Calculations on Hf2ZrPdCu2Al3 (space group Amm2) with r²SCAN yield an average interband contribution to Im(ε) in the 800–2500 nm range of 35.
Calculations on ordered Sr2Sb0.5As0.5 (space group No. 123) with r2SCAN+rVV10 yield a 5s orbital population per Sb atom (occupied states) of 1.8, an occupied Sb 5s band centre relative to EF of -9.68 eV, a 5p orbital population per Sb atom (occupied states) of 4.9, an occupied Sb 5p band centre relative to EF of -2.82 eV, a 4s orbital population per As atom (occupied states) of 1.8 and an occupied As 4s band centre relative to EF of -10.95 eV.
With r²SCAN, we obtain for Mg2B24C (space group No. 118) a maximum polar-mode LO frequency ωLO of 1117 1/cm.
With HSE06+D3(BJ), we obtain for Hf2ZrSe4Te2 (space group No. 8) (at 8 GPa) a DOS near EF (about ±0.2 eV) of 0.103 states/eV per atom.
Calculations on LiSrAgGeS4 (space group No. 82) with HSE yield a calculated band gap of 2.44 eV.
Calculations on a nearest-neighbor P_N–Si_Ga pair in gallium nitride (GaN) with r²SCAN yield a lowest energy found at a separation of 3.23 Å relative to the nearest-neighbor pair (charge state +1) of 0.22 eV, a lowest energy found at a separation of 3.73 Å relative to the nearest-neighbor pair (charge state +1) of 0.04 eV, a lowest energy found at a separation of 3.74 Å relative to the nearest-neighbor pair (charge state +1) of -0.02 eV and a lowest energy found at a separation of 4.54 Å relative to the nearest-neighbor pair (charge state +1) of -0.12 eV.
Calculations on TaW2VP4 (space group No. 5) with r²SCAN yield an electron-phonon coupling constant λ of 0.273 and a conduction-electron mean free path at room temperature of 7.949 nm.
With r²SCAN, we obtain for alpha-tantalum hemicarbide (space group No. 164) an electrical resistivity along the a axis at room temperature of 15 μΩ-cm and a resistivity parallel to c at room temperature of 12 μΩ-cm. In the lab, it shows a resistivity of 49 μΩ cm (293 K).
Calculations on Zr7Fe22 (space group No. 225) with r²SCAN yield a maximum on-site magnetic moment of 2.63 μ_B, a magnetization of 1.29 T, a magnitude of the spin polarisation of the Fermi-level density of states of 20 % and a min(E_non-FM) − EFM of 247 meV per magnetic atom.
With r2SCAN+rVV10, we obtain for MnSbO (space group No. 129) an elastic constant C11 of 182 GPa, an elastic constant C12 of 79.0 GPa, an elastic constant C13 of 48.1 GPa, an elastic constant C33 of 44.3 GPa, an elastic constant C44 of 11.8 GPa and an elastic constant C66 of 74.7 GPa.
With r2SCAN with HSE06 band edges, we obtain for a largely disordered Os3Tl electrode on HfO2 (remark: a learned potential made the glass; doubtful) a φBp of 3.602 eV.
Calculations on Sr2OsGa (space group No. 160) with HSE yield a formation enthalpy of -0.01 eV atom⁻¹.
With r²SCAN, we obtain for VFeCo (space group No. 107) an orbital-resolved DOS at EF for V 3d (eV⁻¹ per V atom) of 0.94, an orbital-resolved DOS at EF for Fe 3d (eV⁻¹ per Fe atom) of 0.55 and an orbital-resolved DOS at EF for Co 3d (eV⁻¹ per Co atom) of 0.62.
Calculations on Ag2ZnSiS3Se (space group No. 8) with r²SCAN yield a conduction-band effective mass of 0.21 m₀.
Calculations on Ba3Ga5 (space group No. 194) with r²SCAN yield a volume per atom of 27.7 A^3/atom.
Calculations on the point defect H_i in Y3Cu3Sb4 (space group No. 220) (in the growth that favours it most) with r2SCAN with HSE06 band edges yield a defect formation energy of the +1 charge state for EF at the valence band edge of 1.14 eV, a defect formation energy of the 0 charge state for EF at the valence band edge of 1.76 eV and a defect formation energy of the -1 charge state for EF at the valence band edge of 2.48 eV.
With r²SCAN, we obtain for Hf3P (space group I-4) a formation enthalpy of -0.85 eV atom⁻¹.
With GGA-PBEsol, we obtain for In2AlSb3 (space group Cm) a unit-cell edge length a of 6.431 Å, a lattice constant b of 5.749 Å, a c-axis lattice parameter of 8.485 Å, a density of 6.762 g/cc, a mean nearest-neighbour distance of 2.892 Å and an angle β between the conventional lattice vectors a and c of 103.1 degrees.
Calculations on W2Ru (space group No. 65) with HSE yield a volume per atom of 15.1 A^3/atom.
Calculations on P0.7Ta0.3O2.5/GaN with r2SCAN with hybrid band edges (remark: a learned potential made the glass) yield a hole injection barrier of 0.354 eV.
With r²SCAN, we obtain for YScZr2As4 (space group No. 10) an unscreened free-carrier plasma energy ħω_p of 4.61 eV, a lowest of the three principal unscreened plasma energies of 4.30 eV, a lowest plasmon excitation energy of 17.53 eV, a solar absorptance of an opaque sample of 55 %, a T_lum (film thickness 10 nm) of 39 % and a spectral extent of optical hyperbolicity of 0.00 eV.
Calculations on NbNi2Si (space group No. 225) with SevenNet-0 (machine-learned potential) yield a volume per atom of 12.9 A^3/atom.
Calculations on VPdPt (space group No. 63) with r²SCAN yield a volume per atom of 14.5 A^3/atom.
With r²SCAN, we obtain for Li10ZnP4S16 (space group No. 1) a non-SOC r2SCAN band gap of 3.09 eV.
With r²SCAN, we obtain for W5Ge3 (space group No. 140) a formation enthalpy of 0.23 eV atom⁻¹.
Calculations on ordered Hf0.5Ti0.5Ru (space group No. 123) with r²SCAN yield a product of resistivity and electron mean free path along the least favourable axis of 20.5 ×10⁻¹⁶ Ω m².
Calculations on K5Pr4Si4O16F (space group No. 82) with r2SCAN shifted to the HSE06 gap yield a refractive index at 589 nm (E ⊥ c) of 1.76 and a refractive index nc at 589 nm of 1.74.